We ran BLYP on Ca5MgSe6 (space group P-62m) and found that its electron effective mass is 0.33 m_e.
When Lu2ScAlO6 (space group C2/m, #12) is calculated with WC, the electron effective mass is 0.55 m_e.
When ordered Mg0.5Zn0.5Se0.75Te0.25 (space group C2, #5) is calculated with DFT (r2SCAN), the electron effective mass is 0.18 m_e.
When CuBSSe (space group Cc, #9) (at 4 GPa) is calculated with DFT (PBEsol), the electron effective mass is 0.42 m_e.
We ran N12 on ordered Sc0.5In0.25Al0.25N (space group P2/m, #10) and found that its electron effective mass is 0.50 m_e.
We ran r²SCAN+rVV10 on S (space group P3221, #154) and found that its electron effective mass is 0.76 m_e.
We ran DFT (r2SCAN) on Ba2AgInO4 (space group P4/mmm, #123) and found that its electron effective mass is 0.34 m_e.
We ran r²SCAN+rVV10 on ordered PtTe0.5Se1.5 (space group C2/m, #12) and found that its electron effective mass is 0.51 m_e.